Calculated properties

orthorhombic lanthanum nickel carbide (Amm2) / r2SCAN / average Bader volume per La atom: 20.1 Å3 / average Bader volume per Ni atom: 13.2 Å3 / average Bader volume per C atom: 11.2 Å3
SrGa3(BO3)4 (R32) / r2SCAN / slope of ln(magnetic moment) vs. ln(volume): 0.17 / bulk modulus under hydrostatic loading: 159 GPa
tetragonal PdCuTl2Cl6 (I4/mmm) / r2SCAN / formation enthalpy: -0.91 eV per atom
Cu2BeSnS4 (I-42m), at 300 K / r2SCAN / size of cubic forces relative to harmonic forces in per cent for classical thermal motion: 20 / percentage of the inverse lifetime of heat-carrying phonons due to four-phonon collisions: 12 / percentage of κ_lat carried by phonon coherences: 2
orthorhombic ZnCa2P2 (Cmc2_1), (021) slab / r²SCAN+rVV10 (remark: may be polar) / surface energy per unit area: 1.07 J m-2
CaVTeO6 (P-31c) / HSE06 / maximum absolute site-projected moment within V spheres: 0.79 μ_B
rhombohedral TiV4C5 (R-3m) / HSE06 / average DOS within approximately ±0.2 eV of the Fermi level: 0.227 states/eV per atom
rhombohedral GaYTl2Cl6 (R-3) / r²SCAN+rVV10 / calculated Eg^dir: 3.07 eV / calculated band gap including spin-orbit coupling: 2.91 eV
tetragonal Ga7RhSr2 (P-4m2) / r2SCAN / interband contribution to ε2 at 0.5 eV: 64 / interband contribution to ε2 at 0.75 eV: 38 / interband contribution to ε2 at 1 eV: 22 / interband contribution to ε2 at 1.25 eV: 16 / interband contribution to ε2 at 1.5 eV: 16 / interband contribution to ε2 at 2 eV: 26
Si0.5Ge0.5 on (001) Si with In substitution for either Ge or Si at the interface, 1.69×10¹⁴ per cm² / r2SCAN (remark: the alloy is an ordered stand-in) / energy of segregation from the silicon interior to the interface: -0.28 eV / ΔE_seg (Si0.5Ge0.5 bulk → interface): 0.05 eV / relative solute energy in bulk Si0.5Ge0.5 (solute in bulk Si taken as zero): -0.33 eV
MgCdO2 (R-3m), N on O's site / r²SCAN with HSE06 band edges / E_ZPL (hole capture, initial charge -1): 1.79 eV / reorganisation energy λ for hole capture by a centre of charge -1: 0.63 eV / average phonon energy for hole capture in charge state -1: 50 meV / lower bound on the electron–phonon coupling strength (Huang–Rhys S) for hole capture at defect charge -1: 12.7 / classical hole capture barrier (q = -1): 0.53 eV / Eem (radiative h⁺ capture, initial charge -1): 1.16 eV
rhombohedral Al2Cd3Se6 (R3) / r2SCAN / static k value: 8.9